Calculated properties

LDA run on NiMn3Lu2Si4 (No. 21) finished: N(E) within ~0.2 eV of E_F = 0.694 states/eV per atom, degree of spin polarisation around E_F = -22.42 %, maximum local spin moment = 1.517 μB
HSE06 run on Ga2CoHf (No. 63), under biaxial strain of +2% in the (100) plane finished: N(E) within ~0.2 eV of E_F = 0.316 states/eV per atom
HSE06 run on Mo3V2Nb4 (No. 164) finished: N(E) within ~0.2 eV of E_F = 0.818 states/eV per atom
r2SCAN run on CuMoNbTi (No. 216), +1% (001) biaxial strain, out-of-plane dimension fixed finished: N(E) within ~0.2 eV of E_F = 0.953 states/eV per atom, average Fermi velocity = 3.418 10⁵ m/s, strain energy = 3.548 meV per atom, ⟨σ_∥⟩ (tension positive) = 3.690 GPa
rVV10 run on Al2Ti (No. 11) finished: N(E) within ~0.2 eV of E_F = 0.745 states/eV per atom
PBEsol run on Pt4Mg2B (No. 65), 9 GPa finished: N(E) within ~0.2 eV of E_F = 0.288 states/eV per atom
r2SCAN run on ZrCo2Si2 (No. 139) finished: N(E) within ~0.2 eV of E_F = 0.448 states/eV per atom
r2SCAN run on ZnIr2Hf2 (No. 127) finished: N(E) within ~0.2 eV of E_F = 0.615 states/eV per atom
LDA+SOC run on fluorite-type Sn2Pt, under biaxial strain of +1.5% in the (111) plane finished: N(E) within ~0.2 eV of E_F = 0.390 states/eV per atom, average Fermi velocity = 7.965 10⁵ m/s
vdW-DF-cx run on AuPtRhLu (No. 47) finished: N(E) within ~0.2 eV of E_F = 0.781 states/eV per atom, average Fermi velocity = 3.375 10⁵ m/s
MS-PBEl run on Sn2Ca4N, (001) film, slab thickness of about 7 Å, indexed in the ordered cell, Ca atoms nearest the surface replaced with Mg finished: N(E) within ~0.2 eV of E_F = 0.315 states/eV per atom
PBEsol run on Al3Cu2 (No. 164), +2% strain along [11-20], no Poisson relaxation finished: N(E) within ~0.2 eV of E_F = 0.264 states/eV per atom, strain energy = 3.353 meV per atom, stress along the uniaxial loading direction (positive for tension) = 3.502 GPa